Computed values

According to DFT (PBEsol), NdSbTe (P4/nmm) has a cell volume (Z = 2) of 170.3 Å³.
At the r2SCAN meta-GGA level, the V-Ga compound V4Ga3 (I4/mmm, #139) shows a unit-cell volume (14 atoms) of 202.6 Å³ and a volume per atom of 14.47 Å³.
According to DFT (PBEsol), Ba2ScO4 (barium scandium oxide) (I4/mmm, #139) has a volume of the unit cell of 224.9 Å³ and a number of atoms in the cell of 14.
According to PET-OMAD-S (machine-learned potential), KSbO2 (C2/c, #15) has a volume of the unit cell of 295.8 Å³ and a number of atoms in the cell of 16.
At the r2SCAN meta-GGA level, ordered Cs0.5Na0.5Au (I-42d, #122) shows a unit cell volume (16 atoms) of 554.4 Å³ and a volume per atom of 34.65 Å³.
According to PET-OMat-S (machine-learned potential), the Cr-In-Ga compound Cr4InGa (P4/nmm, #129) has a volume of the unit cell of 164.7 Å³ and a number of formula units Z of 2.
According to r2SCAN+U, BeCo2Al6O12 (R-3m) has a volume of the conventional unit cell (hexagonal axes) of 1150 Å³, a number of formula units Z of 6 and a volume per atom of 9.130 Å³.
At the GAM level, SC16 AlAs shows a volume of the conventional unit cell of 356.9 Å³, a number of formula units Z of 8 and a volume per atom of 22.31 Å³.
According to HSE06 hybrid DFT, cubic pyrochlore Pb2Ta2O7 has a unit cell volume (Z = 8) of 1229 Å³.
According to r2SCAN meta-GGA, Sr2RhIrO8 (strontium rhodium iridium oxide) (P-1, #2) has a volume of the unit cell of 174.5 Å³ and a number of atoms in the cell of 12.
According to r2SCAN meta-GGA, L12 MnPt3 (Pm-3m) has a cell volume (4 atoms) of 59.72 Å³ and a volume per atom of 14.93 Å³.
According to r2SCAN meta-GGA, Ba3(AsO4)2 (R-3m, #166) has a volume of the unit cell (hexagonal axes, 39 atoms) of 616.6 Å³.
According to MACE-MPA-0 (machine-learned potential), MgCdZn4S6 (magnesium cadmium zinc sulfide) (Cm, #8) has a volume of the unit cell (24 atoms) of 518.4 Å³ and a volume per atom of 21.60 Å³.
At the r2SCAN meta-GGA level, the Ni-Au-Ag-Pb compound Ni3Au2AgPb2 (Amm2, #38) shows a cell volume V (Z = 2) of 294.0 Å³ and a volume per atom of 18.37 Å³.
At the DFT (PBE) level, NaAgO (sodium silver oxide) (F-43m, #216) shows a unit cell volume (12 atoms) of 185.0 Å³.
According to PET-OMat-S (machine-learned potential), HfSnSe4 (Cmmm) has a unit cell volume of 330.2 Å³, a number of atoms in the cell of 12 and a volume per atom of 27.52 Å³.
At the SevenNet-0 (machine-learned potential) level, InAg3O2 (indium silver oxide) (Pmma, #51) (remark: doubtful: it relaxed to a cell whose proportions differ from the given one's by over 8%) shows a cell volume of 230.5 Å³ and a number of atoms in the cell of 12.
According to HSE06 hybrid DFT, the Au-Ag-Sn compound AuAgSn4 (P2/m, #10) has a unit-cell volume of 152.6 Å³ and a number of formula units Z of 1.
According to rev-vdW-DF2, Bi3Se4 (bismuth selenide) (R-3m, #166) has a volume of the unit cell (hexagonal axes) of 611.7 Å³ and a number of formula units Z of 3.
According to r2SCAN meta-GGA, ZnBe(SeO4)2 (P-4) has a volume of the conventional unit cell (Z = 1) of 174.7 Å³.
At the r2SCAN+rVV10 level, Rb2PtCl4 (rubidium platinum chloride) (P4/mmm, #123) shows a volume of the conventional unit cell (Z = 1) of 217.8 Å³.
According to r2SCAN+rVV10, Cs2CuVS4 (Fddd) has a unit-cell volume (64 atoms) of 1828 Å³ and a volume per atom of 28.57 Å³.
According to r2SCAN meta-GGA, Ga6Se (gallium selenide) (Cmcm, #63) has a volume of the unit cell of 1326 Å³ and a number of atoms in the cell of 56.
According to r2SCAN meta-GGA, TaFeCo2As2 (tantalum iron cobalt arsenide) (Pmc21, #26) has a volume of the unit cell (Z = 2) of 160.2 Å³ and a volume per atom of 13.35 Å³.
According to DFT (PBEsol), Pt2GeSi2 (I4/mmm, #139) has a unit cell volume of 161.8 Å³ and a number of formula units Z of 2.
At the PET-OMat-S (machine-learned potential) level, the Sc-Pd-Ga compound ScPdGa5 (P4/mmm, #123) shows a unit cell volume of 124.9 Å³ and a number of atoms in the cell of 7.
At the DFT-LDA level, PdB (palladium boride) (Pnma, #62) shows a conventional cell volume (Z = 4) of 79.82 Å³.
At the B1WC level, GeTe2 (P3121, #152) shows a volume of the conventional unit cell (Z = 3) of 286.3 Å³ and a volume per atom of 31.81 Å³.
At the r2SCAN meta-GGA level, MgZn2Te3 (P-4m2) shows a volume of the conventional unit cell of 362.8 Å³ and a number of atoms in the cell of 12.
At the DFT (PBEsol) level, Ti3MnFe2N (titanium manganese iron nitride) (Fd-3m, #227) shows a unit cell volume of 1300 Å³, a number of formula units Z of 16 and a volume per atom of 11.61 Å³.
At the rVV10 level, BiSb3Te6 (Cm, #8) shows a unit cell volume of 702.1 Å³ and a number of formula units Z of 2.
According to SevenNet-0 (machine-learned potential), V3Cr7W2 (Immm) has a unit cell volume (24 atoms) of 307.3 Å³.